Computed values

Calculations on magnesium metavanadate (MgV2O6) in P-3 with r²SCAN yield a self-trapping energy EST for electrons of 0.50 eV and a self-trapped electron level depth of 1.27 eV.